Simulation summary

crystal; symmetry; method; result
InZnNiLu; F4̄3m, no. 216; DFT (PBEsol); "unit cell volume (16 atoms) 269.7 Å³; volume per atom 16.85 Å³"
SnGeSb₄S₈; Cm, no. 8; DFT (PBE); "unit cell volume 737.6 Å³; number of formula units Z 2; volume per atom 26.34 Å³"
Sc2Rh4CdAl; P4/mmm; vdW-DF3-opt1; unit cell volume (8 atoms) 123.0 Å³
TcScO₄; I4₁md, no. 109; r2SCAN meta-GGA; "unit cell volume (24 atoms) 274.1 Å³; volume per atom 11.42 Å³"
BaSrSi; F-43m; DFT (PBEsol); "unit cell volume (Z = 4) 459.5 Å³; volume per atom 38.29 Å³"
CdZnCa₂O₄; P4̄2m, no. 111; vdW-DF2; "unit cell volume 135.1 Å³; number of atoms in the cell 8"
BiTi; Pm3̄m, no. 221; DFT (PBEsol); "unit cell volume (2 atoms) 41.90 Å³; volume per atom 20.95 Å³"
GaB₂N₂P; P3m1, no. 156; r2SCAN meta-GGA; unit cell volume (6 atoms) 58.65 Å³
B1 aluminum nitride; -; DFT (PBEsol); unit cell volume (8 atoms) 66.36 Å³
CuPt₉Hf₂; P4/mmm, no. 123; r2SCAN meta-GGA; "unit cell volume 186.5 Å³; number of formula units Z 1"
BaSnS2; P21/c; r2SCAN meta-GGA; unit cell volume (Z = 4) 478.6 Å³
Y3Hf2N4; C2/m; r2SCAN meta-GGA; "unit cell volume (Z = 2) 270.7 Å³; volume per atom 15.04 Å³"
IrBa₂O₆; Fm3̄m, no. 225; MS-PBEl; unit cell volume (Z = 4) 566.4 Å³
Lu₃AsTe₂Cl₂; Cmmm, no. 65; r2SCAN meta-GGA; "unit cell volume (Z = 2) 468.0 Å³; volume per atom 29.25 Å³"
SiH₂P₂O₈; P1, no. 1; r2SCAN+rVV10; "unit cell volume 137.2 Å³; number of atoms in the cell 13; volume per atom 10.55 Å³"
Al₂In₂N₃Sb; C2, no. 5; PET-OMAD-S (machine-learned potential); "unit cell volume 258.7 Å³; number of formula units Z 2"